First-principles data

We ran r2SCAN on La1 Sc2 Y6 [P6̄2m] and found that its electric field gradient V_zz at La is 1.41 ×10²¹ V/m², its electric field gradient asymmetry η at the lanthanum nucleus is 0.00, its La quadrupolar coupling magnitude is 7.04 MHz, its position of the highest-frequency peak in the lanthanum NQR spectrum is 1.51 MHz, its electric field gradient V_zz at Sc is 0.11 ×10²¹ V/m² and its electric field gradient asymmetry η at the scandium nucleus is 0.00.